Formula; Symmetry; System; Method; κ_C/(κ_P + κ_C) at room temperature (phonon BTE, ML potential) [%]; 4-phonon scattering normalised by total scattering for heat-transporting modes at room temperature (phonon Boltzmann equation, MLFF) [%]; Phonon mean free path at 50% cumulative lattice thermal conductivity at room temperature (BTE, machine-learning potential) [nm]; 300 K lattice thermal conductivity (LTC) along a from the Peierls–Boltzmann equation using a machine-learned potential [W/(m K)]; κ_ph,b (300 K, MLIP + BTE) [W/(m K)]; Lattice thermal conductivity κ_L in the c direction at room temperature from the phonon BTE with a machine learning interatomic potential [W/(m K)]
AcTaO4; Cmc2_1; temperature: 300; Boltzmann equation in PET-MAD, on a structure that the potential relaxed and DFT didn't; 17.78; 6.9; 4.2; 3.88; 1.08; 1.96
AcMoN3; R3c; temperature: 300; Boltzmann equation in PET-MAD, on a structure that the potential relaxed and DFT didn't; 8.79; 5.7; 19.8; 5.50; 5.50; 4.86